Simulation summary

Within rev-vdW-DF2, rock-salt InN is found to have a unit cell volume (8 atoms) of 104.8 Å³.

YSi2 (space group P6/mmm) was studied in PBEsol, where its unit cell volume (3 atoms) equals 55.74 Å³.